When Y2O2(O2) in C2/m, #12 is calculated with DFT-r2SCAN, the me* at 40° from a is 0.69 m_0, the electron mass parallel to the b-axis is 1.7 m_0 and the electron m* at 40° relative to the a–b plane normal is 8.9 m_0. We ran r²SCAN+rVV10 on C8H13N2O5P in Pc, #7 and found that its ΔE(VB1–VB2) is 0.00 eV. When ordered TiGe0.125Si0.875 in P-1, #2 (evaluated at temperature T = 600 K) is calculated with DFT-r2SCAN, the median free path ℓ of the phonons that carry heat is 36 nm, the κ-weighted median phonon speed is 4.2 km s⁻¹ and the median lifetime of heat-carrying phonons is 7.5 ps. We ran r²SCAN+rVV10 on C11H21NO4 in P21, #4 and found that its average volume of carbon atoms by Bader partitioning is 7.4 Å3, its average volume of hydrogen atoms by Bader partitioning is 6.0 Å3, its average volume of oxygen atoms by Bader partitioning is 15.6 Å3 and its average volume of nitrogen atoms by Bader partitioning is 10.6 Å3.